LiSbTe2 (space group P-3m1) by MACE-MPA-0 (machine-learned potential) → volume of the conventional unit cell (4 atoms) 114.9 Å³
HfSiO4 (space group Cmmm) by PBE → unit cell volume (12 atoms) 123.4 Å³
Tc3Os (space group P6_3/mmc) by r2SCAN → volume of the unit cell (8 atoms) 113.1 Å³
Ce7FeBr12 (space group R-3) by r²SCAN+rVV10 → unit-cell volume (hexagonal axes, Z = 3) 2025 Å³
Cu3RuO4 (space group Cmmm) by r2SCAN → cell volume V 202.4 Å³, number of atoms in the cell 16, volume per atom 12.65 Å³
fcc Cr by PBE → volume of the conventional unit cell 47.49 Å³, number of atoms in the cell 4
PbAg2SiS3Se (space group P1) by HISS → unit cell volume 188.5 Å³, number of atoms in the cell 8
NaLiPd3O4 (space group Imm2) by r²SCAN+rVV10 → cell volume 209.1 Å³, number of formula units Z 2